First-principles data

## AlZnCo2Cu2Ti2 (space group P-4m2)
PBEsol+SOC results
computed bandgap energy: 0.00 eV

## Cu2Rb2GeCl6 (space group C2/m)
r2SCAN+rVV10 results
EFG Vzz (Rb): -0.83 ×10²¹ V/m²
quadrupole asymmetry parameter for rubidium: 0.65
absolute value of eQV_zz/h at the rubidium nucleus: 2.68 MHz
highest nuclear quadrupole resonance frequency of rubidium: 1.43 MHz
EFG Vzz (Cu): 11.2 ×10²¹ V/m²
quadrupole asymmetry parameter for copper: 0.00

## PtRb2TeSe (space group Imm2)
r2SCAN+rVV10 results
density of states effective mass for electrons: 2.1 m₀
CB effective density of states at 300 K: 7.6e+19 cm^-3
energy difference between the first and second conduction bands: 2.01 eV
hole mass: 1.2 m₀
density-of-states mass md* for holes: 4.5 m₀
NV (300 K): 2.4e+20 cm^-3

## AlGaMgTe3Se (space group P1)
r2SCAN+rVV10 results
largest phonon frequency in the Brillouin zone: 357 1/cm
highest long-wavelength LO phonon frequency ωLO: 356 1/cm
phonon band centre: 161 1/cm
Debye temperature from the mean lattice vibrational frequency: 310 K
width of the widest forbidden frequency range between phonon bands: 42 1/cm
ZPVE: 30.0 meV atom⁻¹

## PdRhLa3 (space group R3)
DFT (r2SCAN) results
volume per atom: 27.3 A^3/atom

## Y6CoBr10 (space group P-1)
r2SCAN+rVV10 results
E_form: -1.78 eV/atom

## CoFeMn2C4 (space group I-4)
DFT (r2SCAN) results
near-Fermi-level density of states (DOS, window half-width ≈ 0.2 eV): 0.671 states/eV per atom
electron spin polarization in an energy window around EF: 1.85 %
maximum site-projected spin moment: 1.764 μB

## Sr6RhIr (space group C2/m)
r2SCAN+rVV10 results
average Bader volume per Sr atom: 33.8 Å^3
average Bader volume per Rh atom: 62.2 Å^3
average Bader volume per Ir atom: 61.7 Å^3

## SrCuO4 (space group P-1)
r2SCAN and HSE06 results
ωLO,max: 1137 1/cm

## ThBa2Li2S5 (space group C2/m)
r2SCAN+rVV10 results
distance to the convex hull: 0.0 meV atom⁻¹
crystal binding energy relative to isolated atoms: 5.11 eV/atom
ρ: 4.57 g cm⁻³
SOC-corrected formation energy: -2.165 eV/atom

## Ga14Fe3La2 (space group I4mm)
DFT (r2SCAN) results
net spin moment: 0.00 μB per atom

## Al2CuIr2CrV2 (space group P-4m2)
DFT (r2SCAN) results
V spin moment magnitude (with SOC): 0.84 μB
Cr spin moment magnitude (with SOC): 1.58 μB

## Al14Ni (space group P42/mnm)
DFT (r2SCAN) results
spectral width of the hyperbolic regime: 0.00 eV
average interband contribution to Im(ε) in the 800–2500 nm range: 137

## Sr2Ag2NiO2Se2 (space group I4/mmm), (100) surface, 7.9 Å film
HISS results
surface ionization potential (IP): 3.81 eV

## Bi (01-12) contact to monolayer WSe2
r2SCAN+rVV10 results
energy per unit area to separate the interface into unrelaxed slabs: 0.337 J/m^2
out-of-plane spacing between the 2D layer and the electrode: 3.44 Å
work function Φ of the contact: 4.08 eV
shift of the vacuum level caused by the 2D overlayer: 0.112 eV

## InAgSbSe4 (space group Imma)
r2SCAN+rVV10 results
mean atoms-in-molecules (AIM) charge on Ag: 0.36 e
mean atoms-in-molecules (AIM) charge on In: 1.25 e
mean atoms-in-molecules (AIM) charge on Sb: 1.12 e
mean atoms-in-molecules (AIM) charge on Se: -0.68 e

## BaCl2·H2O (space group Pnma), hydrogen-site vacancy, Wyck. 4c, x/a = 0.08, y/b = 0.25, z/c = 0.66
DD-RSH-CAM results
(1+/0) CTL above the VBM: 2.59 eV
(1+/0) CTL below the CBM: 6.04 eV
(0/1−) CTL above the VBM: 3.40 eV
(0/1−) CTL below the CBM: 5.23 eV

## FrF2 (space group I4/mmm)
DFT (r2SCAN) results
net spin moment: 0.00 μB per atom

## BiTa3O9 (space group P21/m), neutral O vacancy, site 4f at 0.27 0.54 0.47, O-rich
DFT (r2SCAN) results
unrelaxed E_form: 5.71 eV
total magnetic moment change ΔM: 0.0 μB

## ordered Sr0.5Ca0.5PtGa2 (space group Amm2)
DFT (r2SCAN) results
volume per atom: 20.5 A^3/atom

## Au4CuPd4 (space group I4/mmm)
DFT (r2SCAN) results
modulus of elasticity in shear: 38.8 GPa
Young's modulus of elasticity: 108 GPa
transverse contraction ratio: 0.39
ρ: 15 g cm⁻³
bulk modulus of elasticity: 170 GPa
elastic anisotropy index Aᵁ: 1.9

## amorphous LaAlO3, Cl on O's site, mean over sites
DFT (r2SCAN) results
remark: the same calculation in HSE06 failed its lab check; a learned potential made the glass
(1+/0) CTL above the VBM: 3.86 eV
(0/1−) CTL above the VBM: 3.83 eV
(1+/1−) CTL above the VBM: 3.84 eV

## GaV8(11-23) surface (space group R-3)
DFT (r2SCAN) results
surface energy γ: 2.48 J/m^2

## PbFCl-type NdSF
DFT (r2SCAN) results
Fröhlich polaron constant α of conduction electrons: 1.41
Eb (electron polaron): 62 meV
polaron mass for electrons: 0.52 m₀
Frohlich coupling strength for holes: 1.93
Eb (hole polaron): 85 meV
hole-polaron mass m_pol: 1.0 m₀